{"formula": "211 MAX phase Zr2AlC", "xc": "PBEsol", "unit cell volume [Å³]": 136.0, "number of formula units Z": 2}
{"formula": "orthorhombic BaCa3Be2N4", "sg": "Amm2", "xc": "LAK", "volume of the unit cell [Å³]": 329.0, "number of formula units Z": 2}
{"formula": "orthorhombic Cs2SiP2", "sg": "Ibam", "xc": "LDA", "unit-cell volume (Z = 4) [Å³]": 606.5}
{"formula": "cubic SrTiO3", "sg": "Pm-3m", "xc": "SevenNet-l3i5 (machine-learned potential)", "unit cell volume (Z = 1) [Å³]": 61.34}
{"formula": "orthorhombic ZrTaC2", "sg": "Imma", "xc": "MACE-MPA-0 (machine-learned potential)", "cell volume V [Å³]": 385.1, "number of atoms in the cell": 32}
{"formula": "LaAgPb2", "sg": "P4/nmm", "xc": "LDA", "cell volume V [Å³]": 206.5, "number of formula units Z": 2}
{"formula": "ZnAs2", "sg": "P21/c", "xc": "r2SCAN", "unit cell volume (Z = 8) [Å³]": 558.0}
{"formula": "trigonal NaTlSnBr6", "sg": "P-31c", "xc": "r2SCAN+rVV10", "cell volume (Z = 2) [Å³]": 613.3}
{"formula": "trigonal Hg3SeTe2", "sg": "P3m1", "xc": "Stillinger-Weber (force field)", "cell volume (6 atoms) [Å³]": 190.6}
{"formula": "WMoNi6", "sg": "P-6m2", "xc": "RPBE", "conventional cell volume (8 atoms) [Å³]": 97.87, "volume per atom [Å³]": 12.23}
{"formula": "Hf2S2SeTe", "sg": "P3m1", "xc": "vdW-DF3-opt1", "unit cell volume [Å³]": 145.0, "number of formula units Z": 1}
{"formula": "orthorhombic Ge2Sc", "sg": "Fmmm", "xc": "HSE06", "unit cell volume (12 atoms) [Å³]": 223.2, "volume per atom [Å³]": 18.60}
{"formula": "monoclinic HgMgS2", "sg": "Cm", "xc": "PET-OMAD-S (machine-learned potential)", "unit-cell volume [Å³]": 572.4, "number of formula units Z": 6}
{"formula": "rhombohedral Bi2PoSe2", "sg": "R3m", "xc": "vdW-DF-C09", "unit cell volume (hexagonal axes, 15 atoms) [Å³]": 464.2}
{"formula": "Rb3TiS3Br", "sg": "P63", "xc": "r2SCAN+rVV10", "volume of the conventional unit cell [Å³]": 494.6, "number of formula units Z": 2, "volume per atom [Å³]": 30.91}
{"formula": "cubic LiMg2Ga", "sg": "Fm-3m", "xc": "PBE", "cell volume [Å³]": 299.4, "number of formula units Z": 4}
{"formula": "hexagonal BaLiP", "sg": "P63/mmc", "xc": "MACE-MPA-0 (machine-learned potential)", "volume of the unit cell (6 atoms) [Å³]": 153.3}
{"formula": "orthorhombic HfTaNb", "sg": "Imma", "xc": "PBEsol", "cell volume (12 atoms) [Å³]": 231.8}
{"formula": "monoclinic BiSbSe3", "sg": "C2", "xc": "LDA", "unit cell volume (20 atoms) [Å³]": 532.0}
{"formula": "monoclinic ordered MgSi0.5Ge0.5O3", "sg": "Cm", "xc": "rigid-ion Morse (force field)", "unit cell volume [Å³]": 197.9, "number of atoms in the cell": 20}
{"formula": "orthorhombic SnGe2", "sg": "Pnnm", "xc": "GAM", "cell volume V [Å³]": 155.4, "number of atoms in the cell": 6, "volume per atom [Å³]": 25.90}
{"formula": "rhombohedral NiPdO2", "sg": "R-3m", "xc": "r2SCAN", "unit-cell volume (hexagonal axes, 12 atoms) [Å³]": 127.9}
{"formula": "BaNi3", "sg": "R-3m", "xc": "HSE06", "unit cell volume (hexagonal axes, Z = 3) [Å³]": 228.9}
{"formula": "CuAl2-type Ta2Ni", "xc": "EAM (force field)", "unit cell volume (12 atoms) [Å³]": 185.1, "volume per atom [Å³]": 15.43}